compound; symmetry; case; theory; remark; result
FePd₃(112) surface; I4/mmm; FePd₃ termination above FePd₃; DFT (r2SCAN); -; "atom-projected moment m of the Fe atoms closest to the surface 3.55 Bohr magnetons; atom-projected moment m of the Pd atoms closest to the surface 0.26 Bohr magnetons"
Cu2InGaTe2Se2; C2; -; r2SCAN+rVV10; -; "density 5.89 g cm⁻³; ΔE vs. competing phases 34 meV/atom; cohesive energy 3.46 eV per atom"
Tl₃ErSc₂Te₆; C2/m; -; r2SCAN+rVV10 shifted to the HSE06 gap; 4f levels left out; "theoretical onset energy in excess of the band gap E_g 1.10 eV; direct absorption edge (α = 10 μm⁻¹) 2.29 eV; direct optical absorption coefficient α at λ = 589 nm 2.1 per μm; ideal PCE at 0.5 μm absorber thickness (direct transitions only) 8.2 %"
KBe₂MoF₈; R-3; -; r2SCAN+U; -; "⟨V_Bader⟩(K) 20.1 Å3; ⟨V_Bader⟩(Be) 1.3 Å3; ⟨V_Bader⟩(Mo) 12.6 Å3; ⟨V_Bader⟩(F) 15.0 Å3"
Ti₃Rh₃Ge₂Si; P-62m; -; DFT (r2SCAN); -; mean imaginary dielectric constant ε₂ due to interband transitions at wavelengths of 800 to 2500 nm 30
MnFeZn₄; P4/mmm; uniaxially strained by +1.6% along [100]; DFT (PBEsol); -; theoretical bandgap energy 0.00 eV
amorphous As26Se46Te28; -; -; r2SCAN+rVV10; "a learned potential made the glass; this method failed its lab check; its conductivities tend to be low"; "Allen-Feldman thermal conductivity at 100 K 0.131 W/mK; Allen-Feldman thermal conductivity at 150 K 0.137 W/mK; Allen-Feldman thermal conductivity at 200 K 0.139 W/mK; Allen-Feldman thermal conductivity at 250 K 0.140 W/mK; Allen-Feldman thermal conductivity at 400 K 0.141 W/mK; Allen-Feldman thermal conductivity at 500 K 0.142 W/mK"
HfNF; P2₁/c; -; DFT (r2SCAN); -; heat of formation -2.87 eV per atom
BaZnGaF7; P21/c; -; DFT (r2SCAN); -; "B/G ratio 2.47; v_l 4.49 km/s; transverse elastic wave velocity v_t 2.30 km/s; Debye sound velocity v_D 2.58 km/s; Debye characteristic temperature 326 K; minimum lattice thermal conductivity 0.91 W/mK"
Au₄GaSn; Cmc2₁; -; DFT (r2SCAN); -; DOS at E_F with SOC 0.35 per eV per atom
SiSn; P63mc; -0.5% biaxial strain in the (0001) plane; DFT (LDA); -; "strain-induced change in total energy 0.668 meV/atom; avg. in-plane stress (+ = tension) -0.824 GPa"
V₅Se₈; C2/m; -; DFT (r2SCAN); -; "elastic stiffness C11 95.2 GPa; elastic stiffness C12 33.7 GPa; elastic stiffness C13 35.5 GPa; elastic stiffness C22 136 GPa; elastic stiffness C23 37.3 GPa; elastic stiffness C33 137 GPa"
RbCrF6; R-3; -; r2SCAN + spin-orbit coupling; -; "Cr orbital magnetic moment (spin quantization axis along c) -0.005 Bohr magnetons; Cr orbital moment for magnetization along the a axis -0.038 Bohr magnetons"
Cd₄HgS₄Te; Cm; -; r2SCAN0; -; theoretical bandgap energy 1.85 eV
Zr₃Au₄Ge₂; P-62m; -; DFT (r2SCAN); -; bulk resistivity times mean free path along the axis where the product is largest 36.6 ×10⁻¹⁶ Ω m²
BaTaF7; Pa-3; at 300 K; DFT (r2SCAN); -; "50% thermal conductivity accumulation frequency at 100 nm grain size 34 cm^-1; 90% thermal conductivity accumulation frequency at 100 nm grain size 132 cm^-1"
wurtzite lithium chloride; -; -; DFT (r2SCAN); -; "peak electromechanical coupling k² of the shear thickness mode 12.6 %; max. e31,f (clamped film) 0.36 C/m²; largest energy harvesting figure of merit e_31,f²/ε 2.9 GPa"
Mn₂Rh₅SnB₂; P4/mbm; -; DFT (r2SCAN); -; "Sn 5p orbital occupancy per atom 2.7; normalized first moment of the occupied Sn 5p projected density of states about E_F -4.47 eV; B 2p orbital occupancy per atom 2.4; normalized first moment of the occupied B 2p projected density of states about E_F -4.89 eV"
Cs₂HgZnF₆; Fm-3m; -; DFT (r2SCAN); -; "electric field gradient (EFG) V_zz at cesium nuclei 0.00 ×10²¹ V/m²; electric field gradient (EFG) V_zz at mercury nuclei 0.00 ×10²¹ V/m²; electric field gradient (EFG) V_zz at zinc nuclei 0.00 ×10²¹ V/m²; electric field gradient (EFG) V_zz at fluorine nuclei 11.5 ×10²¹ V/m²; asymmetry parameter of the electric field gradient at F 0.00"
TiMoAs2; P21/m; -; DFT (r2SCAN); -; "density 7.27 g cm⁻³; ΔE vs. competing phases 39 meV/atom; cohesive energy 4.66 eV per atom; density of states at the Fermi energy 0.30 per eV per atom"
TaW2Mo; Pmmm; -; DFT (r2SCAN); -; DOS at the Fermi level 0.37 per eV per atom
LaTaPO; P4/nmm; -; HSE03+SOC; -; lowest Γ-point phonon frequency excluding acoustic modes (imaginary reported as negative) 55.31 cm^-1
Sc3InO6; Ia-3; wavelength: 193, thickness: 1200, diameter: 40, bias: 3, gap: HSE06, bands: semilocal; AMSET (on r2SCAN's bands); -; photodiode electron mobility μ_n 184.5 cm² V⁻¹ s⁻¹
Pd₃ZnIn₂(101) surface; P4/mmm; 12.0 Å thick film; DFT (PBEsol); -; workfunction 4.37 eV
Zn₃InN₃; I4₁/amd; -; DFT (r2SCAN); -; volume 12.8 Å3/atom
Y3NiIr2Al3; P-62m; -; DFT (r2SCAN); -; "mean Bader effective charge Q_B of Y 1.65 e; mean Bader effective charge Q_B of Ni -2.75 e; mean Bader effective charge Q_B of Ir -2.77 e; mean Bader effective charge Q_B of Al 1.11 e"
BaAuSbTe₃; P2₁/m; -; r2SCAN+rVV10 shifted to the HSE06 gap; -; "theoretical onset energy in excess of the band gap E_g 0.56 eV; direct absorption edge (α = 10 μm⁻¹) 1.80 eV; direct optical absorption coefficient α at λ = 589 nm 22 per μm; ideal PCE at 0.5 μm absorber thickness (direct transitions only) 17.5 %"
YGa3; R-3m; -; DFT (r2SCAN); -; "optical absorption per unit volume of a small spherical particle in water between 400 and 700 nm 11 μm²/μm³; optical absorption per unit volume of a small spherical particle in water between 700 and 1350 nm 2.9 μm²/μm³"
La6RuIr; R-3; -; DFT (r2SCAN); -; DOS at the Fermi level 0.90 per eV per atom
SrCaMnTiO6; Pma2; -; r2SCAN+U; -; "electric field gradient (EFG) V_zz at titanium nuclei 3.62 ×10²¹ V/m²; asymmetry parameter of the electric field gradient at Ti 0.20; absolute value of eQV_zz/h at the titanium nucleus 21.6 MHz; highest zero-field quadrupole resonance frequency of the Ti nuclei 4.61 MHz"
Cs₂TeCl₆(100)/GdNbO₄(010) heterojunction; -; -; r2SCAN+rVV10 with HSE06 band edges; 4f levels left out; "valence band step from the substrate to the film 1.29 eV; conduction band step from the substrate to the film -0.707 eV"
MoAl₁₂; Im-3; -; DFT (r2SCAN); -; "electric field gradient (EFG) V_zz at molybdenum nuclei 0.00 ×10²¹ V/m²; electric field gradient (EFG) V_zz at aluminum nuclei -1.99 ×10²¹ V/m²; asymmetry parameter of the electric field gradient at Al 0.49; absolute value of eQV_zz/h at the aluminum nucleus 7.05 MHz; highest zero-field quadrupole resonance frequency of the Al nuclei 2.03 MHz"